Calculated properties

## AgO6V2 (P-1, no. 2)
PET-OMat-S (machine-learned potential) results
unit-cell volume: 131.0 Å³
number of formula units Z: 1

## HgTi5S8 (C2/m)
r2SCAN+rVV10 results
unit-cell volume: 522.8 Å³
number of atoms in the cell: 28
volume per atom: 18.67 Å³

## NbPtTa2 (Fm-3m, no. 225)
DFT-LDA results
unit-cell volume (16 atoms): 264.3 Å³

## Cl4MnNa (C2/c, no. 15)
r2SCAN+rVV10 results
unit-cell volume: 560.6 Å³
number of formula units Z: 4